Simulation summary

Task: estimate the DFT (PBEsol) result for Sr2RhH2 [I4/mmm].
Answer: cell volume V (Z = 2) 198.7 Å³

Q: What does r2SCAN meta-GGA give for Ir2As [Fm-3m]?
A: The cell volume V is 188.2 Å³, the number of atoms in the cell is 12 and the volume per atom is 15.68 Å³.

Task: estimate the r2SCAN meta-GGA result for Al3Ga5N4P4 [P1].
Answer: unit cell volume 242.7 Å³ and number of atoms in the cell 16

Task: estimate the r2SCAN meta-GGA result for BaSrAl4O8 [P1].
Answer: unit cell volume 201.4 Å³, number of formula units Z 1 and volume per atom 14.38 Å³

Task: estimate the r2SCAN+U result for MgIn6WO12 [P-1].
Answer: unit cell volume 252.4 Å³ and number of atoms in the cell 20

Q: What does r2SCAN meta-GGA give for Nb4InC2P [P-6m2]?
A: The cell volume V (8 atoms) is 118.4 Å³.

Q: What does PBEsol+D3(BJ) give for Li2AgSbS4 [I-42m]?
A: The volume of the unit cell (16 atoms) is 334.0 Å³ and the volume per atom is 20.88 Å³.

Q: What does r2SCAN+rVV10 give for AlGeBi [P1]?
A: The cell volume V (Z = 26) is 1979 Å³.